Compound	Space group	Theory	Result
Ta2NiO6	#150	r2SCAN+U	rms displacement along one axis at 298 K (Ni) 0.063 Å; rms displacement along one axis at 298 K (Ta) 0.054 Å; rms displacement along one axis at 298 K (O) 0.069 Å
Ni3B	#63	DFT-r2SCAN	rms displacement along one axis at 298 K (Ni) 0.071 Å; rms displacement along one axis at 298 K (B) 0.087 Å
CaBe2P2	P-3m1	DFT-r2SCAN	rms displacement along one axis at 298 K (Ca) 0.080 Å; rms displacement along one axis at 298 K (Be) 0.091 Å; rms displacement along one axis at 298 K (P) 0.072 Å
LuPt2Si2	P4/nmm	DFT-r2SCAN	rms displacement along one axis at 298 K (Lu) 0.084 Å; rms displacement along one axis at 298 K (Pt) 0.080 Å; rms displacement along one axis at 298 K (Si) 0.079 Å
Sr5TeSe4	#87	r2SCAN+rVV10	rms displacement along one axis at 298 K (Sr) 0.101 Å; rms displacement along one axis at 298 K (Te) 0.096 Å; rms displacement along one axis at 298 K (Se) 0.099 Å
Eu4OBr6	#186	r2SCAN+rVV10	rms displacement along one axis at 298 K (Eu) 0.120 Å; rms displacement along one axis at 298 K (O) 0.107 Å; rms displacement along one axis at 298 K (Br) 0.129 Å
HgK2O2	#139	DFT-r2SCAN	rms displacement along one axis at 298 K (K) 0.129 Å; rms displacement along one axis at 298 K (Hg) 0.122 Å; rms displacement along one axis at 298 K (O) 0.134 Å
BaTm2O4	Pnma	DFT-r2SCAN	rms displacement along one axis at 298 K (Ba) 0.076 Å; rms displacement along one axis at 298 K (Tm) 0.063 Å; rms displacement along one axis at 298 K (O) 0.078 Å
CrAg3F7	#8	r2SCAN+U	rms displacement along one axis at 298 K (Ag) 0.145 Å; rms displacement along one axis at 298 K (Cr) 0.107 Å; rms displacement along one axis at 298 K (F) 0.152 Å
Cu2ZnSiS4	Pmn21	DFT-r2SCAN	rms displacement along one axis at 298 K (Cu) 0.115 Å; rms displacement along one axis at 298 K (Zn) 0.104 Å; rms displacement along one axis at 298 K (Si) 0.080 Å; rms displacement along one axis at 298 K (S) 0.087 Å
FeLiSe4O10	#30	r2SCAN+U	rms displacement along one axis at 298 K (Li) 0.138 Å; rms displacement along one axis at 298 K (Fe) 0.083 Å; rms displacement along one axis at 298 K (Se) 0.087 Å; rms displacement along one axis at 298 K (O) 0.112 Å
AuCrSe4	P2/m	DFT-r2SCAN	rms displacement along one axis at 298 K (Au) 0.094 Å; rms displacement along one axis at 298 K (Cr) 0.085 Å; rms displacement along one axis at 298 K (Se) 0.094 Å
VY3O6	#148	r2SCAN+U	rms displacement along one axis at 298 K (Y) 0.066 Å; rms displacement along one axis at 298 K (V) 0.063 Å; rms displacement along one axis at 298 K (O) 0.080 Å
SnIn2S	#122	r2SCAN+rVV10	rms displacement along one axis at 298 K (In) 0.136 Å; rms displacement along one axis at 298 K (Sn) 0.133 Å; rms displacement along one axis at 298 K (S) 0.118 Å
BeNaAs	#194	DFT-r2SCAN	rms displacement along one axis at 298 K (Na) 0.131 Å; rms displacement along one axis at 298 K (Be) 0.098 Å; rms displacement along one axis at 298 K (As) 0.093 Å
K2(HCO3)F·H2O	#11	DFT-r2SCAN	rms displacement along one axis at 298 K (K) 0.162 Å; rms displacement along one axis at 298 K (H) 0.192 Å; rms displacement along one axis at 298 K (C) 0.145 Å; rms displacement along one axis at 298 K (O) 0.175 Å; rms displacement along one axis at 298 K (F) 0.160 Å
MoW3	#225	DFT-r2SCAN	rms displacement along one axis at 298 K (W) 0.047 Å; rms displacement along one axis at 298 K (Mo) 0.048 Å
NiCr3S6O24	#146	r2SCAN+U	rms displacement along one axis at 298 K (Ni) 0.083 Å; rms displacement along one axis at 298 K (Cr) 0.071 Å; rms displacement along one axis at 298 K (S) 0.075 Å; rms displacement along one axis at 298 K (O) 0.110 Å
BaSi4O9	P321	DFT-r2SCAN	rms displacement along one axis at 298 K (Ba) 0.089 Å; rms displacement along one axis at 298 K (Si) 0.059 Å; rms displacement along one axis at 298 K (O) 0.075 Å
PdHgP2O7	#15	DFT-r2SCAN	rms displacement along one axis at 298 K (Hg) 0.120 Å; rms displacement along one axis at 298 K (Pd) 0.098 Å; rms displacement along one axis at 298 K (P) 0.097 Å; rms displacement along one axis at 298 K (O) 0.132 Å
Nb2CoS6	#2	r2SCAN+rVV10	rms displacement along one axis at 298 K (Co) 0.105 Å; rms displacement along one axis at 298 K (Nb) 0.082 Å; rms displacement along one axis at 298 K (S) 0.092 Å
Ni2La3B2N3	#139	DFT-r2SCAN	rms displacement along one axis at 298 K (La) 0.068 Å; rms displacement along one axis at 298 K (Ni) 0.071 Å; rms displacement along one axis at 298 K (B) 0.077 Å; rms displacement along one axis at 298 K (N) 0.085 Å
BeCdSe2	#33	DFT-r2SCAN	rms displacement along one axis at 298 K (Cd) 0.118 Å; rms displacement along one axis at 298 K (Be) 0.105 Å; rms displacement along one axis at 298 K (Se) 0.095 Å
Pd5MgP	#123	DFT-r2SCAN	rms displacement along one axis at 298 K (Mg) 0.090 Å; rms displacement along one axis at 298 K (Pd) 0.076 Å; rms displacement along one axis at 298 K (P) 0.073 Å
Al18Mn2Mg3	#227	DFT-r2SCAN	rms displacement along one axis at 298 K (Mg) 0.110 Å; rms displacement along one axis at 298 K (Mn) 0.071 Å; rms displacement along one axis at 298 K (Al) 0.088 Å
orthorhombic InLiSe2	-	r2SCAN+rVV10	rms displacement along one axis at 298 K (Li) 0.160 Å; rms displacement along one axis at 298 K (In) 0.127 Å; rms displacement along one axis at 298 K (Se) 0.128 Å
MnMg5Se6	#12	DFT-r2SCAN	rms displacement along one axis at 298 K (Mg) 0.106 Å; rms displacement along one axis at 298 K (Mn) 0.109 Å; rms displacement along one axis at 298 K (Se) 0.088 Å
Ti3W	Fm-3m	DFT-r2SCAN	rms displacement along one axis at 298 K (Ti) 0.126 Å; rms displacement along one axis at 298 K (W) 0.115 Å
BiCa2Ba2AsO	#107	r2SCAN+rVV10	rms displacement along one axis at 298 K (Ba) 0.107 Å; rms displacement along one axis at 298 K (Ca) 0.097 Å; rms displacement along one axis at 298 K (Bi) 0.092 Å; rms displacement along one axis at 298 K (As) 0.098 Å; rms displacement along one axis at 298 K (O) 0.100 Å
MgCsBr3	#194	r2SCAN+rVV10	rms displacement along one axis at 298 K (Cs) 0.180 Å; rms displacement along one axis at 298 K (Mg) 0.140 Å; rms displacement along one axis at 298 K (Br) 0.148 Å